DFT-r2SCAN gives Cu2CdPbS4 [I-42m] a volume of the conventional unit cell (16 atoms) of 353.1 Å³.

r2SCAN+rVV10 predicts that AgCa7Cl4Cu6O12 [Amm2] has a unit cell volume (Z = 2) of 805.8 Å³.

r2SCAN+rVV10 gives BaS4SrTl4 [P2/m] a unit cell volume of 299.2 Å³ and a number of formula units Z of 1.

DFT-HSE06 predicts that Rb2TeS4 [P21/c] has a unit cell volume of 1003 Å³ and a number of atoms in the cell of 28.

r2SCAN+rVV10 predicts that Cs4ScSe8Y3 [R-3m] has a volume of the conventional unit cell (hexagonal axes, Z = 3) of 1496 Å³.

DFT-HSE06 gives Cu5O4 [P-1] a volume of the conventional unit cell of 99.54 Å³ and a number of atoms in the cell of 9.

r2SCAN+SOC predicts that CsCl-type AlRu has a cell volume (2 atoms) of 26.51 Å³ and a volume per atom of 13.25 Å³.

DFT-r2SCAN predicts that Be2(BO3)(NO3) [P1] has a unit cell volume (Z = 3) of 320.7 Å³ and a volume per atom of 10.69 Å³.

PET-OMAD-S+D3(BJ) (machine-learned potential) gives BiBr3 [P-31m] a unit cell volume of 256.0 Å³ and a number of atoms in the cell of 8.

DFT-HSE06 predicts that H8Hf3Se4Zr [R3m] has a cell volume (hexagonal axes) of 575.0 Å³, a number of formula units Z of 3 and a volume per atom of 11.98 Å³.

SevenNet-l3i5 (machine-learned potential) predicts that GaIr2Zn [I4/mmm] has a unit-cell volume of 112.6 Å³ and a number of formula units Z of 2.

DFT (LDA) gives 1T-NbS2 a volume of the conventional unit cell of 53.37 Å³ and a number of formula units Z of 1.

r2SCAN+SOC gives BaMg [Fd-3m] a conventional cell volume (16 atoms) of 581.2 Å³ and a volume per atom of 36.32 Å³.

PBEsol+D3(BJ) gives zinc-blende CdS a cell volume of 190.2 Å³ and a number of atoms in the cell of 8.

r2SCAN+U predicts that BaO6U2 [Pnma] has a unit cell volume of 610.6 Å³, a number of formula units Z of 4 and a volume per atom of 16.96 Å³.

PET-OMat-S (machine-learned potential) predicts that C3Ga2Zn2 [R3m] has a conventional cell volume (hexagonal axes) of 264.6 Å³, a number of formula units Z of 3 and a volume per atom of 12.60 Å³.

r2SCAN+rVV10 predicts that alpha-Bi2O2(SeO3) [Aem2] has a unit-cell volume (64 atoms) of 1007 Å³.

DFT-r2SCAN predicts that Mg2Zn [I4/mcm] has a volume of the unit cell (12 atoms) of 232.7 Å³.

r2SCAN+D3(BJ)-ATM predicts that BiCl2ScSe2 [Cm] has a unit-cell volume (24 atoms) of 672.7 Å³.

MS-PBEl gives GaNbPt [F-43m] a unit cell volume of 217.0 Å³ and a number of formula units Z of 4.

DFT-PBEsol gives W2Mo2Si5Ge3 [I4mm] a volume of the unit cell (24 atoms) of 333.4 Å³.

DFT-HSE06 gives Au2Cs4PSb [Amm2] a cell volume (16 atoms) of 633.2 Å³ and a volume per atom of 39.57 Å³.

DFT-r2SCAN predicts that I4MgRb2 [I4/mmm] has a volume of the unit cell (Z = 2) of 616.7 Å³ and a volume per atom of 44.05 Å³.

DFT-PBEsol gives CoFe2Ni [P3m1] a unit cell volume (4 atoms) of 39.81 Å³ and a volume per atom of 9.953 Å³.

DFT-r2SCAN gives KPtHfTe3 [P21/m] a cell volume V (Z = 2) of 363.0 Å³.

EAM (force field) gives Pd7Ti [I4/mmm] a unit cell volume of 243.4 Å³ and a number of formula units Z of 2.

DFT-r2SCAN predicts that Be2CdHgTe4 [I-42m] has a volume of the unit cell of 456.2 Å³ and a number of formula units Z of 2.

r2SCAN+D3(BJ) predicts that BiS2Sb3Te4 [Pm] has a cell volume of 303.8 Å³, a number of atoms in the cell of 10 and a volume per atom of 30.38 Å³.

DFT-r2SCAN gives B4BiO12Sc3 [C2/c] a unit cell volume (80 atoms) of 879.2 Å³.

DFT-PBEsol predicts that AgAl4Na2Pd3 [P-4m2] has a cell volume V of 186.3 Å³, a number of atoms in the cell of 10 and a volume per atom of 18.63 Å³.

rigid-ion Morse (force field) gives GeO8Si2Zr [R3m] a volume of the conventional unit cell (hexagonal axes) of 773.8 Å³ and a number of formula units Z of 3.

DFT-PBE gives As2CaIn2 [P63/mmc] a cell volume V of 276.4 Å³, a number of atoms in the cell of 10 and a volume per atom of 27.64 Å³.